According to r2SCAN+DMFT at 600 K with a fixed double counting, paramagnetic, Ga7FeMn2N10 in P-4m2 (double counting: fixed, bands: r2scan, kelvin: 600) has a paramagnet's gap by DMFT of 0.0 eV, a paramagnet's largest lasting local moment along one axis by DMFT of 1.78 μB and a largest instantaneous local moment along one axis by DMFT of 2.53 μB.
At the PBEsol+DMFT at 600 K with a fixed double counting, paramagnetic level, Os3CoGd2Ge4 in P-4m2 shows a paramagnet's gap by DMFT of 0.0 eV, a mass enhancement by DMFT of 1.06, an electronic heat capacity coefficient γ by DMFT, per formula unit of 13.7 mJ/(mol K²), an instantaneous local moment by DMFT of 1.407 μB and a lasting local moment by DMFT of 0.10 μB.
According to PBEsol+DMFT at 600 K with a fixed double counting, paramagnetic, Rh3Co2Sr in P6/mmm (double counting: fixed, bands: pbesol, kelvin: 600) has a paramagnet's gap by DMFT of 0.0 eV, a mass enhancement by DMFT of 2.83, an electronic heat capacity coefficient γ by DMFT, per formula unit of 82.6 mJ/(mol K²), a paramagnet's largest lasting local moment along one axis by DMFT of 1.35 μB and a largest instantaneous local moment along one axis by DMFT of 1.81 μB.
According to PBEsol+DMFT at 600 K with a fixed double counting, paramagnetic, V6Cu2O15 in C2/m (double counting: fixed, bands: pbesol, kelvin: 600) has a paramagnet's gap by DMFT of 0.0 eV, a mass enhancement by DMFT of 1.58, an electronic heat capacity coefficient γ by DMFT, per formula unit of 32.9 mJ/(mol K²), a paramagnet's largest lasting local moment along one axis by DMFT of 0.39 μB and a largest instantaneous local moment along one axis by DMFT of 1.57 μB.